Calculated properties

Formula & Symmetry & Theory & Result \\
\hline
Hg2Zn3Se4Te & R3m, no. 160 & Stillinger-Weber (force field) & cell volume (hexagonal axes) 778.3 Å³; number of formula units Z 3 \\
Ti4WC5 & R-3m & MACE-MPA-0 (machine-learned potential) & cell volume (hexagonal axes) 305.8 Å³; number of atoms in the cell 30 \\
Ti5Al2C3 MAX phase & - & HISS & cell volume (hexagonal axes) 385.2 Å³; number of atoms in the cell 30 \\
Cs4KMnS4 & C2/c, no. 15 & DFT-PBE & cell volume (Z = 4) 1554 Å³; volume per atom 38.86 Å³ \\
PtS2Cl2 & C2/m, no. 12 & vdW-DF3-opt2 & cell volume 205.7 Å³; number of atoms in the cell 10 \\
Rb2SrCd2S4 & C2/m & DFT-r2SCAN & cell volume 521.4 Å³; number of atoms in the cell 18 \\
TiMnSb & P4/nmm, no. 129 & DFT-PBEsol & cell volume 99.98 Å³; number of formula units Z 2; volume per atom 16.66 Å³ \\
In2Ga2AsSb3 & Pmm2 & DFT (LDA) & cell volume 233.5 Å³; number of atoms in the cell 8 \\
Na2H2AsI & Pm, no. 6 & DFT-PBEsol & cell volume 121.6 Å³; number of formula units Z 1; volume per atom 20.26 Å³ \\
hexagonal close-packed Tc & - & DFT-HSE06 & cell volume 27.84 Å³; number of atoms in the cell 2 \\
TiMnRuGa & F-43m, no. 216 & DFT-r2SCAN & cell volume (16 atoms) 224.2 Å³ \\
Zr6N5 & C2/m & DFT-r2SCAN & cell volume 290.6 Å³; number of atoms in the cell 22 \\
LaMgGa & P-62m, no. 189 & HSEsol & cell volume (9 atoms) 225.1 Å³ \\
Gd4GeAsSe2 & P2/m, no. 10 & PET-OMat-S (machine-learned potential) & cell volume (8 atoms) 206.0 Å³ \\
Ag2SbAlSe4 & I-4 & DFT (LDA) & cell volume 418.7 Å³; number of atoms in the cell 16 \\
BaFe2PbO6 & P4/mmm, no. 123 & DFT-PBE & cell volume 121.9 Å³; number of formula units Z 1 \\